Within PBE0, rhombohedral caesium germanium bromide (structure relaxed with r2SCAN+rVV10) is found to have a computed band gap of 2.11 eV. Within r²SCAN, ordered CaMg<sub>1.5</sub>Zn<sub>0.5</sub> (space group R-3m) is found to have a DOS at E<sub>F</sub> of 0.62 per eV per atom. Within HSE, ZnAg<sub>2</sub>Hf (space group Fm-3m) is found to have a computed band gap of 0.00 eV. CuPtSc<sub>2</sub> (space group Fm-3m) was studied in r²SCAN, where its Sc 3d orbital occupancy per atom equals 1.9, its centroid of the occupied Sc 3d PDOS (E<sub>F</sub> = 0) equals -2.48 eV, its Pt 5d orbital occupancy per atom equals 9.0, its centroid of the occupied Pt 5d PDOS (E<sub>F</sub> = 0) equals -3.97 eV, its Cu 3d orbital occupancy per atom equals 9.7 and its centroid of the occupied Cu 3d PDOS (E<sub>F</sub> = 0) equals -3.24 eV. Within r2SCAN+U, Nb<sub>3</sub>CrSr<sub>4</sub>O<sub>12</sub> (space group Im-3m) is found to have a local magnetic moment on Cr of 2.30 μ_B and a local magnetic moment on Nb of -0.28 μ_B. Ge3Br5F (space group Cm) was studied in r2SCAN+rVV10, where its ΔH<sub>f</sub> equals -0.77 eV atom⁻¹. LaIr2B2N (space group I4/mmm) was studied in r²SCAN, where its modulus of elasticity in shear equals 101 GPa, its Young's modulus equals 265 GPa, its Poisson ratio equals 0.32, its density equals 12.1 g/cm3, its K equals 240 GPa and its A^U equals 0.36. Within HSE06+D3(BJ), Pb<sub>2</sub>MgI<sub>6</sub> (space group C2/m) is found to have an average volume per atom of 38.0 Å^3/atom. NbTiTe<sub>4</sub> (space group Cmcm) was studied in r2SCAN+D4, where its average volume per atom equals 27.6 Å^3/atom. A random mixed crystal of Sc<sub>0.5</sub>Y<sub>0.5</sub>Ni<sub>4</sub>As<sub>2</sub> (space group P4<sub>2</sub>/mnm) was studied in r²SCAN, where its mixing energy equals 0.7 meV per atom, its ΔH<sub>mix</sub>/[x(1 − x)] equals 0.019 eV per shared site, its density equals 7.93 g/cm3 and its V/V<sub>Vegard</sub> − 1 equals 0.0 %. The (11-20) facet of BaSbAs (space group P3m1) (slab thickness = 14.4 Å) was studied in DFT-LDA, where its density of states within about 0.2 eV of the Fermi energy equals 0.445 states/eV per atom. Within GGA-PBEsol, InCoNiSc (space group F-43m) (constrained to the ScIrCoIn lattice) is found to have a frequency of the lowest Γ-point optical mode (negative values denote imaginary frequencies) of 139.7 1/cm. YCu2In3 (space group P6/mmm) was studied in r²SCAN, where its free-carrier plasma frequency equals 4.32 eV, its v<sub>F</sub>,rms equals 6.70 ×10⁵ m/s, its λ × ρ<sub>0</sub> equals 18.7 ×10⁻¹⁶ Ω m², its minimum plasma frequency equals 3.97 eV, its ω<sub>p</sub>,max equals 4.49 eV and its electrical resistivity times electron mean free path (ρ·λ) for transport along the best axis equals 17.1 ×10⁻¹⁶ Ω m². Ga<sub>3</sub>PtY<sub>4</sub> (space group Imm2) was studied in DFT-LDA (remark: doubtful: it includes the strain energy of another functional's geometry), where its ΔH<sub>f</sub> equals -0.82 eV atom⁻¹. RhScF<sub>6</sub> (space group R-3) (T/K = 300) was studied in r²SCAN, where its median MFP of heat-carrying phonons equals 23 nm, its median speed of heat-carrying phonons equals 3.1 km/s and its κ-weighted median phonon relaxation time equals 6.7 ps. Within optB86b-vdW, HfCaSb<sub>2</sub> (space group R3m) is found to have a density of states within about 0.2 eV of the Fermi energy of 0.277 states/eV per atom and a mean magnitude of the group velocity on the Fermi surface of 5.624 10⁵ m/s.